Simulation summary

Calculations on MgTiRhGa [F4̄3m] with PET-OMAD-S (machine-learned potential) yield a conventional cell volume (16 atoms) of 237.3 Å³ and a volume per atom of 14.83 Å³.
With LDA, we obtain for AgAu [Pmma] a conventional cell volume of 65.68 Å³, a number of atoms in the cell of 4 and a volume per atom of 16.42 Å³.
With EAM (force field), we obtain for Co4Ni [Immm] a conventional cell volume of 111.1 Å³, a number of formula units Z of 2 and a volume per atom of 11.11 Å³.
With PBE+D3(BJ), we obtain for HfSiTe₄ [Cmc2₁] a conventional cell volume of 654.4 Å³ and a number of atoms in the cell of 24.
With MACE-MPA-0 (machine-learned potential), we obtain for CaPbZrHfO₆ [R3m] a conventional cell volume (hexagonal axes) of 441.6 Å³ and a number of atoms in the cell of 30.
With r2SCAN, we obtain for Zr₂ZnC [Cmcm] a conventional cell volume of 261.4 Å³ and a number of atoms in the cell of 16.
Calculations on ordered Sn₀.₇₅Si₀.₂₅O₂ [Cmmm] with HISS+SOC yield a conventional cell volume (24 atoms) of 255.1 Å³.
With HSE06, we obtain for KMnCl₃ [P4/mbm] (remark: not the ground state) a conventional cell volume (Z = 2) of 252.9 Å³ and a volume per atom of 25.29 Å³.
Calculations on Li5AgCu4 [Cmmm] with PBEsol yield a conventional cell volume of 268.4 Å³ and a number of formula units Z of 2.
Calculations on MnCoTe [F-43m] with r2SCAN yield a conventional cell volume (12 atoms) of 199.7 Å³.
Calculations on Be5CoO6 [Cm] with MACE-MPA-0 (machine-learned potential) (remark: not the ground state) yield a conventional cell volume (24 atoms) of 188.5 Å³ and a volume per atom of 7.854 Å³.
With SevenNet-l3i5+D3(BJ) (machine-learned potential), we obtain for zinc-blende GaN a conventional cell volume of 92.22 Å³ and a number of formula units Z of 4.
Calculations on LaAgW₂O₈ [C2/m] with SevenNet-0 (machine-learned potential) yield a conventional cell volume of 693.3 Å³ and a number of atoms in the cell of 48.
Calculations on Rb₁₂Th₆Se₁₉ [P1] with r2SCAN+rVV10 yield a conventional cell volume (Z = 1) of 1271 Å³.
Calculations on HfTiSi2 [Cmmm] with vdW-DF-cx yield a conventional cell volume (8 atoms) of 127.7 Å³ and a volume per atom of 15.96 Å³.
With PBEsol, we obtain for HfMoSi₂C₄ [P3m1] a conventional cell volume of 97.61 Å³ and a number of atoms in the cell of 8.
With MS-B86bl, we obtain for SrS₃ [Aea2] a conventional cell volume (16 atoms) of 429.2 Å³.
With r2SCAN, we obtain for PtNi₅ [P4/mmm] a conventional cell volume (6 atoms) of 68.89 Å³.
Calculations on W2PbP [Cmm2] with PBEsol yield a conventional cell volume of 137.6 Å³, a number of formula units Z of 2 and a volume per atom of 17.19 Å³.
Calculations on La3Pt [P63/mmc] with PBEsol yield a conventional cell volume of 220.1 Å³, a number of atoms in the cell of 8 and a volume per atom of 27.51 Å³.
With r2SCAN, we obtain for VCrSi₄ [C2/m] a conventional cell volume (12 atoms) of 144.8 Å³ and a volume per atom of 12.07 Å³.
With r2SCAN, we obtain for Nb₈RuRh₇Ge₈ [F4̄3m] a conventional cell volume (96 atoms) of 1680 Å³.
Calculations on AgPdAl₂ [Fm3̄m] with r2SCAN yield a conventional cell volume (Z = 4) of 240.2 Å³.
Calculations on CdHgSe₂ [R3m] with PBEsol yield a conventional cell volume (hexagonal axes) of 342.4 Å³ and a number of formula units Z of 3.